Computed values

1. Pr2PbSi2S8 in No. 9: DFT (r2SCAN) G 16 GPa, Young's modulus E 43 GPa
2. HgCd<sub>3</sub>Te<sub>4</sub> in P-43m, Va<sub>Te</sub> center: r2SCAN+rVV10 with HSE06 band edges (remark: further charges may be stable) charge-state transition level (2+/0) referenced to the VBM 0.49 eV, charge-state transition level (2+/0) under the CBM 0.63 eV
3. RaAgAmSe<sub>3</sub> in Cmcm: r2SCAN+rVV10 4d orbital population per Ag atom (occupied states) 9.8, normalized first moment of the occupied Ag 4d projected density of states about E<sub>F</sub> -4.19 eV, 6d orbital population per Am atom (occupied states) 2.1, 5f orbital population per Am atom (occupied states) 6.5, normalized first moment of the occupied Am 5f projected density of states about E<sub>F</sub> -0.78 eV, 4p orbital population per Se atom (occupied states) 4.8
4. CaIrIn<sub>2</sub> in Pnma: DFT (r2SCAN) mean Bader atomic volume of calcium 14.3 Å³, mean Bader atomic volume of iridium 27.9 Å³, mean Bader atomic volume of indium 23.8 Å³